DFT results

[r2SCAN meta-GGA] Lu5Pd4Si6 (Immm): density = 9.14 g/cm³, energy above competing phases = -31 meV/atom, cohesive energy = 5.38 eV/atom, states at Fermi level = 0.24 per eV per atom
[r²SCAN+rVV10] Cs2SiSeS2 (C2/m): band centre from the valence band top (filled shells, S 3p) = -2.05 eV
[r2SCAN meta-GGA] Zr2VGa2 (P4/mbm): electrons per atom (filled shells, Ga 4p) = 2.5, band centre from the Fermi level (filled shells, Ga 4p) = -2.44 eV
[r2SCAN meta-GGA] TlGeRuO6 (P312): electron effective mass = 2.60 electron masses
[r2SCAN meta-GGA] Na6RuF12 (P-1): electron density of states mass = 16 m_e, effective density of conduction states at 300 K = 1.6e+21 per cm³, distance to the next conduction band of its spin = 0.17 eV, distance to the conduction bottom of the other spin = 2.31 eV, hole density of states mass = 21 m_e, effective density of valence states at 300 K = 2.5e+21 per cm³
[a dielectric-dependent hybrid+SOC] interface of La0.5Bi0.5ScO3 with BaTi0.75Ge0.25O3 grown on La0.5Bi0.5ScO3(001): hole barrier from the first layer into the second = 0.732 eV, calculated first layer's gap = 3.841 eV, calculated second layer's gap = 3.232 eV
[r2SCAN meta-GGA] Yb3TlN (Pm-3m): formation energy = -1.0 eV per atom
[r2SCAN meta-GGA] VMn2As (Fm-3m): interband ε2 (0.5 eV) = 31, interband ε2 (0.75 eV) = 34, interband ε2 (1 eV) = 36, interband ε2 (1.25 eV) = 36, interband ε2 (1.5 eV) = 31, interband ε2 (2 eV) = 30
[HSE06 hybrid DFT] PbZnF6 (R-3): density-of-states mass of the electrons in HSE06 = 0.65 mₑ, complexity factor of the electrons in HSE06 = 1, electron mass in HSE06, in the lightest direction = 0.60 mₑ, electron mass in HSE06, in the heaviest direction = 0.70 mₑ, assured complexity factor of the electrons in HSE06 = 1, assured density-of-states mass of the electrons in HSE06 = 0.65 mₑ
[HSE06 hybrid DFT] Ru2CrGe (Fm-3m), (100) surface, ending in 2 Ru over CrGe, from the bulk band edges: surface electron affinity = 3.0 eV
[r2SCAN meta-GGA] In2Ge3N4 (P2_1/m): density = 6.05 g/cm³, energy above competing phases = 32 meV/atom, cohesive energy = 4.05 eV/atom, states at Fermi level = 0.11 per eV per atom
[r²SCAN, intrinsic part, bands filled at 300 K] Hf5Sb4 (P6_3/mcm): spin Hall conductivity in r2SCAN = -866 ħ/e S/cm, spin Hall conductivity in r2SCAN with the spin along its own flow = 119 ħ/e S/cm